Simulation summary

Crystal & Space group & Case & expt. & Functional & Result \\
\hline
Sr2NF (strontium nitride fluoride) & R-3m, rhombohedral & - & - & PBEsol & elastic constant C33 88.72 GPa; elastic constant C44 29.41 GPa; Poisson's ratio (Hill average) 0.250; longitudinal speed of sound in a polycrystal 4.818 km/s; transverse speed of sound in a polycrystal 2.782 km/s; elastic Debye temperature 348.0 K \\
Sr3UZr2N6 & C2/m, monoclinic & - & - & r2SCAN & calculated band gap 0.00 eV \\
Co3(AsO4)2 (cobalt orthoarsenate) & P2_1/c, monoclinic & - & - & r²SCAN+U & elastic constant (C46) -1.7 GPa \\
Y5PdAl4 & P4/mmm & (105) surface, ending in Y5PdAl4 over Y5PdAl4 & - & r2SCAN & work function 3.37 eV \\
Ag5Au3S4 & P1 & - & - & r²SCAN shifted to the HSE06 gap & calculated onset above band gap 0.07 eV; onset of direct absorption at 10 per μm 2.71 eV; direct absorption at 589 nm 1.6 per μm; efficiency of an ideal solar cell 0.5 μm thick by direct absorption 21.3 % \\
ScCoNi & Imma, orthorhombic & - & - & r2SCAN & formation energy -0.35 eV/atom \\
Mg3RhAl3Si2 & P-62m, hexagonal & - & - & r2SCAN & interband ε2 (3 eV) 23; interband ε2 (5 eV) 8.6 \\
GaSeBr & P2_1/m, monoclinic & - & GaSeBr (phase not stated): density = 3.96 g/cm³ & r²SCAN+D3(BJ) & density 4.471 g/cm³; mean distance to the nearest neighbour 2.333 Å; lattice constant a 5.684 Å; lattice constant b 3.823 Å; lattice constant c 7.816 Å; β of the conventional cell 90.92 ° \\